Simulation summary

At the r2SCAN level, LaMnRuGe2 (No. 119) shows a zz component of the Ge electric-field-gradient tensor in its principal axis system of 8.54 ×10²¹ V/m², an EFG asymmetry parameter η at the Ge site of 0.10, a Ge NQCC (absolute value) of 40.5 MHz and a highest zero-field quadrupole resonance frequency of the Ge nuclei of 6.74 MHz.

At the r2SCAN level, Mn3Ir (No. 123) shows a reflectance at a wavelength of 450 nm of 49 %, a reflectance at a wavelength of 550 nm of 54 %, a reflectance at a wavelength of 633 nm of 55 % and a reflectance at a wavelength of 650 nm of 54 %.

According to r2SCAN, Sr2ZnS3 (No. 62) has a bandgap temperature coefficient dE_g/dT at room temperature of -0.46 meV/K, a band gap ZPR of -153 meV, a ΔEg at room temperature relative to the static-lattice gap of -232 meV, a change in band gap from 0 to 300 K of -79 meV and an average electronic permittivity εel of 4.90.

At the r2SCAN level, YFeIrSi2 (I-4m2) (+2% biaxial strain in the (001) plane) shows an electronic density of states near the Fermi level (within about 0.2 eV) of 0.382 states/eV per atom, an elastic strain energy of 13.09 meV/atom and a mean in-plane stress (negative in compression) of 6.601 GPa.

At the r2SCAN level, Sr4MgSi2N6 (Fddd) shows a me*[100] of 0.34 m0, a conduction-band effective mass along b of 0.41 m0 and an electron effective mass along the c axis of 0.44 m0.

At the r²SCAN+rVV10 level, Al4As2S3 (No. 36) shows a net spin moment of 0.00 μ_B/atom.

At the r2SCAN level, a (01-12) slab of alpha-silver gallium oxide shows a surface energy per unit area of 0.82 J/m2.

According to r²SCAN+rVV10, K3Sr2Cl7 (No. 139) has an E_hull of 136 meV/atom, a cohesive energy per atom of 3.80 eV per atom and a crystal density of 2.16 g/cm³.

According to r²SCAN with hybrid band edges, the Sr0.8Al0.2O0.8N0.2–4H-SiC interface (remark: a learned potential made the glass) has a valence band offset (barrier for holes from 4H-SiC into Sr0.8Al0.2O0.8N0.2) of 0.049 eV.

At the r²SCAN+U level, a (100) slab of Mg3Fe2O7 (No. 36) (terminated by O over Mg) shows a surface energy per unit area of 1.15 J/m2.

According to MS0, Rb3AgBr2 (No. 139) (at the lattice parameters of Cs3AgBr2) has a computed lowest direct bandgap of 2.138 eV.

At the r²SCAN with HSE06 band edges level, the platinum vacancy in Na4Pt3TiO8 (No. 12) (4e site at (0.25, 0.25, 0), most favorable growth conditions for the defect) (remark: further charges may be stable) shows an E_form at the VBM (q = -1) of 1.31 eV and an E_form at the VBM (q = -2) of 2.43 eV.

At the r2SCAN level, RaMgSi (No. 129) shows an electronic density of states N(EF) with SO coupling of 0.08 per eV per atom.

According to r²SCAN+rVV10, C4H9N (No. 14) has a zz component of the N electric-field-gradient tensor in its principal axis system of -9.24 ×10²¹ V/m², an EFG asymmetry parameter η at the N site of 0.37, a N NQCC (absolute value) of 4.57 MHz and a highest zero-field quadrupole resonance frequency of the N nuclei of 3.84 MHz.

According to r2SCAN, MgRu2Al3 (No. 123) has a zz component of the Mg electric-field-gradient tensor in its principal axis system of -0.79 ×10²¹ V/m², an EFG asymmetry parameter η at the Mg site of 0.00, a Mg NQCC (absolute value) of 3.78 MHz, a highest zero-field quadrupole resonance frequency of the Mg nuclei of 1.13 MHz, a zz component of the Ru electric-field-gradient tensor in its principal axis system of 0.30 ×10²¹ V/m² and an EFG asymmetry parameter η at the Ru site of 0.00.

According to r²SCAN+rVV10, BaSe2 (I41/amd) has an ab-plane hole mass of 0.72 m0 and an effective hole mass along the crystallographic c axis of 1.1 m0.